First-principles data

Compound & Space group & Theory & Result \\
\hline
In$_2$LaCa & #123 & r2SCAN meta-GGA & resistivity times mean free path along worst axis 22.4 ×10⁻¹⁶ Ω m² \\
In$_5$Au$_2$Ti$_4$ & #10 & r2SCAN meta-GGA & resistivity times mean free path along worst axis 59.9 ×10⁻¹⁶ Ω m² \\
Zn$_3$Mg$_6$Sr$_2$ & #189 & r2SCAN meta-GGA & resistivity times mean free path along worst axis 17.8 ×10⁻¹⁶ Ω m² \\
AuY$_5$ & #12 & r2SCAN meta-GGA & resistivity times mean free path along worst axis 34.9 ×10⁻¹⁶ Ω m²; spin polarisation of current -10 % \\
HfRhGa & P-62m & r2SCAN meta-GGA & resistivity times mean free path along worst axis 25.6 ×10⁻¹⁶ Ω m² \\
YSrS$_2$ & #123 & r2SCAN meta-GGA & resistivity times mean free path along worst axis 20.4 ×10⁻¹⁶ Ω m² \\
SnRu$_5$Sc$_4$ & #123 & r2SCAN meta-GGA & resistivity times mean free path along worst axis 18.8 ×10⁻¹⁶ Ω m² \\
Pd$_5$Sc$_6$ & #65 & r2SCAN meta-GGA & resistivity times mean free path along worst axis 17.8 ×10⁻¹⁶ Ω m² \\
Ca2Cu3AgP4 & P-4m2 & r2SCAN meta-GGA & resistivity times mean free path along worst axis 55.8 ×10⁻¹⁶ Ω m² \\
Tm2Pd2Pb & P4/mbm & r2SCAN meta-GGA & resistivity times mean free path along worst axis 18.6 ×10⁻¹⁶ Ω m² \\
Rh$_2$SbAs & #26 & r2SCAN meta-GGA & resistivity times mean free path along worst axis 35.2 ×10⁻¹⁶ Ω m² \\
Zn$_5$CuPd$_6$ & #65 & r2SCAN meta-GGA & resistivity times mean free path along worst axis 17.2 ×10⁻¹⁶ Ω m² \\